Within r2SCAN+U, Cr2Ge2O7 (C2/m, monoclinic) is found to have an elastic stiffness constant C44 of 86.9 GPa, an elastic stiffness constant C55 of 90.0 GPa, an elastic stiffness constant C66 of 77.1 GPa, an elastic stiffness constant C15 of 0.7 GPa, an elastic stiffness constant C25 of 24.8 GPa and an elastic stiffness constant C35 of -7.1 GPa.